First-principles data

1. NaPtGa2 [R-3m, no. 166]: r2SCAN+rVV10 net magnetic moment 0.00 μB/formula unit
2. MgAl2S4 [R3m, no. 160]: DFT-r2SCAN net magnetic moment 0.00 μB/formula unit
3. Hg10TcSiSe4S8 [P1, no. 1]: r2SCAN+rVV10 net magnetic moment 0.00 μB/formula unit
4. HfReS2Se2 [P-3m1, no. 164]: rVV10 (remark: another spin order may be lower) net magnetic moment 0.81 μB/formula unit
5. V2OH2F2 [C2/c, no. 15]: TASK (remark: another spin order may be lower) net magnetic moment 4.00 μB/formula unit
6. Co3Pt2Ni3 [P-4m2]: DFT-PBE (remark: another spin order may be lower) net magnetic moment 7.92 μB/formula unit
7. β-Ti3Au [Pm-3n]: DFT-r2SCAN net magnetic moment 0.00 μB/formula unit
8. LiH [I-43d]: DFT-PBE net magnetic moment 0.00 μB/formula unit
9. MnRe2O8 [P-3m1, no. 164]: DFT-HSE06 (remark: not the ground state) net magnetic moment 5.00 μB/formula unit
10. Pb18TiSnO22 [I4, no. 79]: HSE06+D3 net magnetic moment 0.00 μB/formula unit
11. TiPd5Si [P4/mmm]: r2SCAN+rVV10 (remark: the magnetic order is undecided) net magnetic moment 0.15 μB/formula unit
12. YScMn4 [F-43m, no. 216]: DFT-r2SCAN net magnetic moment 0.00 μB/formula unit
13. ZrWN2 [P2_1/m, no. 11]: DFT-r2SCAN net magnetic moment 0.00 μB/formula unit
14. LiFeS2 [C2/m, no. 12]: r2SCAN+rVV10 net magnetic moment 0.00 μB/formula unit
15. Li2Zn2Mo3O12 [P-1, no. 2]: r2SCAN+U net magnetic moment 0.00 μB/formula unit
16. NaNiMoF6 [P42nm]: r2SCAN+U (remark: the magnetic order is undecided) net magnetic moment 1.00 μB/formula unit
17. Yb4Al2Sb2Se3 [R-3m, no. 166]: DFT-r2SCAN net magnetic moment 0.00 μB/formula unit
18. Rb2FeF4 [I4/mmm, no. 139]: DFT-HSE06 net magnetic moment 0.00 μB/formula unit
19. CrW5Pt2 [P-4m2, no. 115]: DFT-HSE06 (remark: another spin order may be lower) net magnetic moment 3.14 μB/formula unit
20. NiPt [R-3m, no. 166]: DFT (LDA) net magnetic moment 0.92 μB/formula unit
21. GaRh3O6 [R3]: DFT-r2SCAN net magnetic moment 0.00 μB/formula unit
22. Fe2(SO4)2F3 [P-1, no. 2]: r2SCAN+U net magnetic moment 0.00 μB/formula unit
23. Ag2CdSiSeS3 [Cm, no. 8]: DFT-HSE06 net magnetic moment 0.00 μB/formula unit
24. Zn4Se3S [I-42m, no. 121]: r2SCAN+rVV10 net magnetic moment 0.00 μB/formula unit